DFT results

Cu<sub>2</sub>MgO<sub>4</sub> in I4<sub>1</sub>/a, magnesium-site vacancy, assuming phase equilibrium with the bulk decomposition products by r²SCAN with HSE06 band edges => formation energy at the VBM for charge state +2 2.50 eV, formation energy at the VBM for charge state -2 6.63 eV
K₃Sm₂ErO₆ in #12 by r²SCAN => electron effective mass at 7° from [101] 0.68 m0, b-axis electron effective mass 0.70 m0, electron effective mass at 11° from [10−1] 0.72 m0
LaNi<sub>4</sub>Pt in Cmmm by r²SCAN => Pt 5d electron count per atom (filled states) 9.0, centre of gravity of the occupied Pt 5d states with respect to the Fermi energy -3.64 eV
La<sub>2</sub>Ti<sub>2</sub>O<sub>5</sub>S<sub>2</sub> in I4/mmm, gap: HSE06, wavelength: 589, thickness: 500 by r²SCAN with independent particles and HSE06's gap => polarization-dependent absorption edge shift 0.04 eV, α at λ = 589 nm 0.09 per μm, maximum theoretical power conversion efficiency (PCE) of a solar absorber layer 500 nm thick 7.4 %, ε<sub>∞</sub> (IPA) 5.71
MgAg<sub>2</sub>SiS<sub>4</sub> in I-42m, under 1 GPa pressure by PET-OMat-S+D3(BJ) (machine-learned potential) => mean atomic volume 21 Å³ per atom
NpV<sub>2</sub>PoO<sub>8</sub> in Cm by r²SCAN+U => mean Bader basin volume V<sub>Bader</sub> of Np 17.3 Å³, mean Bader basin volume V<sub>Bader</sub> of V 8.4 Å³, mean Bader basin volume V<sub>Bader</sub> of Po 15.4 Å³, mean Bader basin volume V<sub>Bader</sub> of O 15.3 Å³
K<sub>3</sub>DyHo<sub>2</sub>O<sub>6</sub> in C2/m by HSE (remark: 4f levels left out) => computed bandgap energy 5.6 eV
C<sub>17</sub>H<sub>12</sub>O<sub>3</sub>S in P2<sub>1</sub> by HSE => computed bandgap energy 1.8 eV
HgH in Fddd by HSE => computed E<sub>g</sub>^SOC 0.00 eV
Th<sub>2</sub>Mg<sub>2</sub>C<sub>3</sub> in I2<sub>1</sub>3 by r²SCAN+rVV10 => mean atomic volume 18 Å³ per atom
Sr<sub>3</sub>Th<sub>3</sub>NpN<sub>8</sub> in R-3m by r²SCAN => E_above_hull 27 meV atom⁻¹, cohesive energy per atom 5.88 eV/atom, theoretical density 7.79 g/cm³, formation energy with SOC -1.506 eV/atom
SrZr2F10 in C2/c by r²SCAN shifted to the HSE06 gap => refractive index at 589 nm for light polarized at 6° to a 1.50, RI at 589 nm (close to the ab-plane normal) 1.52, n (E ∥ b, λ = 589 nm) 1.52
Zr2NbGa2 in P4/mbm by r²SCAN => bulk modulus B 127 GPa
Ni<sub>3</sub>InSn<sub>2</sub> in P6/mmm, (0001) plane strained biaxially by -1.5% by HSE (remark: without LO-TO splitting) => highest phonon wavenumber at q = 0 (without LO–TO splitting) 271 cm^-1
TaMnSi in P-62m by r²SCAN => mean atomic volume 14 Å³ per atom
SrAg<sub>2</sub>Zn<sub>4</sub> in I4/mmm by r²SCAN => ε<sub>2</sub>^inter(3 eV) 15, ε<sub>2</sub>^inter(5 eV) 3.3
CaAl2SiO6 in P1 by r²SCAN => hole effective mass m<sub>h</sub>* at 3° to the [10−1] axis 6.8 m0, m<sub>h</sub> at 28° to the (100) plane normal 33 m0
Y2TeS in R3m by r²SCAN+rVV10 => maximum ρλ over the transport axes 309 ×10⁻¹⁶ Ω m²
Sr3Pd7Si2 in R-3m by r²SCAN => d<sub>NN</sub>(Pd–Si) 2.39 Å, first-neighbor distance r(Pd–Pd) 2.84 Å, d<sub>NN</sub>(Sr–Si) 3.31 Å, d<sub>NN</sub>(Sr–Pd) 3.35 Å
Cu<sub>2</sub>PdF<sub>8</sub> in C2/m by r²SCAN+U+rVV10 => E_above_hull 89 meV atom⁻¹, theoretical density 4.85 g/cm³
Ra<sub>2</sub>PbThO<sub>6</sub> in R-3 by r²SCAN => ΔE(VB1–VB2) 0.00 eV
non-crystalline As<sub>32</sub>Te<sub>42</sub>Se<sub>26</sub> by r²SCAN+rVV10 (remark: a learned potential made the glass) => phonon heat capacity C<sub>v</sub>(100 K) in the harmonic approximation 0.195 J/(g K), phonon heat capacity C<sub>v</sub>(150 K) in the harmonic approximation 0.223 J/(g K), phonon heat capacity C<sub>v</sub>(200 K) in the harmonic approximation 0.235 J/(g K), phonon heat capacity C<sub>v</sub>(250 K) in the harmonic approximation 0.242 J/(g K), phonon heat capacity C<sub>v</sub>(300 K) in the harmonic approximation 0.245 J/(g K), phonon heat capacity C<sub>v</sub>(400 K) in the harmonic approximation 0.249 J/(g K)
CrB-type YSi in Cmcm by HSE06+D3 => formation energy per atom -1.0 eV/atom; vs experiment: formation enthalpy = -135 kJ/mol (298 K)
Hf<sub>2</sub>Ge in I4/mcm by HSE03 => electronic DOS in a window of about ±0.4 eV centered on the Fermi energy 0.329 states/eV per atom